DFT results

trigonal ZrWS3Se in #156 was studied in optB88-vdW, where its lowest ω_opt(Γ) (< 0 if imaginary) equals 30.26 cm⁻¹.
tetragonal TiMnIrCu in #131 was studied in PBEsol, where its lowest ω_opt(Γ) (< 0 if imaginary) equals 107.5 cm⁻¹.
rhombohedral WMoSe4 in #160 (on the lattice of WMoS4) was studied in rVV10, where its lowest ω_opt(Γ) (< 0 if imaginary) equals 40.91 cm⁻¹.
Within MEAM (force field), monoclinic CoPt3 in #12 is found to have a lowest ω_opt(Γ) (< 0 if imaginary) of 97.03 cm⁻¹.
orthorhombic HgGePAs in #24 was studied in PBEsol, where its lowest ω_opt(Γ) (< 0 if imaginary) equals 29.42 cm⁻¹, its average lattice thermal conductivity at 300 K equals 2.272 W/(m K) and its average κ_L at 300 K (isotopically pure) equals 2.285 W/(m K).
tetragonal V2Pd in #129 (at 2 GPa) was studied in PET-OMat-S (machine-learned potential), where its lowest ω_opt(Γ) (< 0 if imaginary) equals 85.55 cm⁻¹.
Within PET-MAD-S 1.6 (machine-learned potential), tetragonal RuPb2 in #140 (at 4.5 GPa) is found to have a lowest ω_opt(Γ) (< 0 if imaginary) of 61.48 cm⁻¹.
Within PET-OMAD-S (machine-learned potential), orthorhombic Li3Ti3Ir3SnSi2 in #44 (+0.75% biaxial strain in the (100) plane) is found to have a lowest ω_opt(Γ) (< 0 if imaginary) of 83.87 cm⁻¹.
Within EAM (force field), omega-Mo (remark: doubtful: it relaxed to a cell whose proportions differ from the given one's by over 8%) is found to have a lowest ω_opt(Γ) (< 0 if imaginary) of -91.65 cm⁻¹.
Within PET-OMAD-S (machine-learned potential), orthorhombic InGaAsBi in #24 (remark: metallic, and in good metals electrons carry most of the heat; the lattice part leaves out scattering by electrons, so may be too high) is found to have a lowest ω_opt(Γ) (< 0 if imaginary) of 35.54 cm⁻¹, an average lattice thermal conductivity at 300 K of 3.323 W/(m K) and an average κ_L at 300 K (isotopically pure) of 3.326 W/(m K).
tetragonal Ca3In2Al in #123 was studied in PET-MAD-S 1.6 (machine-learned potential), where its lowest ω_opt(Γ) (< 0 if imaginary) equals 69.93 cm⁻¹.
Within r2SCAN, LaNiCuGa in R3m is found to have a lowest ω_opt(Γ) (< 0 if imaginary) of 81.42 cm⁻¹.
Within PET-OMat-S (machine-learned potential), SnGe5Si2 in Cmm2 (+4.5% biaxial strain in the (001) plane) is found to have a lowest ω_opt(Γ) (< 0 if imaginary) of 69.20 cm⁻¹.
AuGaSe2 in P42/m (+2% biaxial strain in the (110) plane) was studied in HSE06, where its lowest ω_opt(Γ) (< 0 if imaginary) equals 43.46 cm⁻¹.
Co2N in Pnnm (+1.6% biaxial strain in the (001) plane) was studied in PBEsol, where its lowest ω_opt(Γ) (< 0 if imaginary) equals 99.83 cm⁻¹.
Within N12, trigonal Ga4B2As3Sb3 in #156 is found to have a lowest ω_opt(Γ) (< 0 if imaginary) of 36.89 cm⁻¹.
CsIF6 in R-3 (+2% biaxial strain in the (10-10) plane, other dimensions held) was studied in PBEsol, where its lowest ω_opt(Γ) (< 0 if imaginary) equals 22.34 cm⁻¹, its relative permittivity ε_r (electronic contribution, averaged over directions) equals 2.291 and its orientationally averaged refractive index in the long-wavelength limit equals 1.514.
Within r2SCAN, WGe2 in I4/mmm is found to have a lowest ω_opt(Γ) (< 0 if imaginary) of 167.9 cm⁻¹.
monoclinic Sc2GaN3 in #12 was studied in PBEsol, where its lowest ω_opt(Γ) (< 0 if imaginary) equals 75.23 cm⁻¹.
monoclinic Y2Sc2Se3S in #6 (-3% biaxial strain in the (001) plane) was studied in r2SCAN, where its lowest ω_opt(Γ) (< 0 if imaginary) equals 103.3 cm⁻¹.
Within PET-MAD-S 1.6 (machine-learned potential), tetragonal CuGa3As2Se2 in #115 (at 3 GPa) is found to have a lowest ω_opt(Γ) (< 0 if imaginary) of 56.60 cm⁻¹.
orthorhombic CoNiAgIr in #25 (+0.5% uniaxial strain along [010]) was studied in r2SCAN, where its lowest ω_opt(Γ) (< 0 if imaginary) equals 78.14 cm⁻¹.
rhombohedral Ta2CoNi3 in #166 was studied in HSE06, where its lowest ω_opt(Γ) (< 0 if imaginary) equals 69.59 cm⁻¹.
TaIrRhIn in I-4m2 was studied in MACE-MPA-0 (machine-learned potential), where its lowest ω_opt(Γ) (< 0 if imaginary) equals 86.15 cm⁻¹.
Within PBEsol, trigonal Gd2O2S in #164 (on the lattice of Er2O2S) is found to have a lowest ω_opt(Γ) (< 0 if imaginary) of 112.3 cm⁻¹.
rhombohedral MgSe in #160 (-0.8% uniaxial strain along [1-100]) was studied in r2SCAN, where its lowest ω_opt(Γ) (< 0 if imaginary) equals 52.05 cm⁻¹, its average lattice thermal conductivity at 300 K equals 20.61 W/(m K), its lattice thermal conductivity perpendicular to the c axis at 300 K equals 21.15 W/(m K), its c-axis lattice thermal conductivity at 300 K equals 19.55 W/(m K) and its average κ_L at 300 K (isotopically pure) equals 22.73 W/(m K).
Within PBEsol, tetragonal Cd3Hg2S5 in #119 is found to have a lowest ω_opt(Γ) (< 0 if imaginary) of 24.82 cm⁻¹.
trigonal TaWMo2S8 in #156 was studied in GFN1-xTB (tight binding) (remark: doubtful: it relaxed to a cell whose proportions differ from the given one's by over 8%), where its lowest ω_opt(Γ) (< 0 if imaginary) equals 13.80 cm⁻¹.
Within MACE-MPA-0 (machine-learned potential), tetragonal AuO in #131 is found to have a lowest ω_opt(Γ) (< 0 if imaginary) of 91.93 cm⁻¹.
Within PBEsol, tetragonal RbK3S2 in #115 (on the lattice of CsK3S2) is found to have a lowest ω_opt(Γ) (< 0 if imaginary) of 59.20 cm⁻¹.
Within PET-MAD-S 1.6 (machine-learned potential), tetragonal Ge2SSe in #141 (at 2 GPa) is found to have a lowest ω_opt(Γ) (< 0 if imaginary) of -130.7 cm⁻¹.
Within PBEsol, tetragonal MgYCu2 in #123 is found to have a lowest ω_opt(Γ) (< 0 if imaginary) of 107.9 cm⁻¹, a basal-plane resistivity due to electron-phonon scattering at 300 K of 18.00 micro-ohm cm, a 300 K lattice-scattering resistivity along c of 15.79 micro-ohm cm, an e-ph coupling constant of 0.446 and a mean free path of electrons at 300 K of 6.653 nm.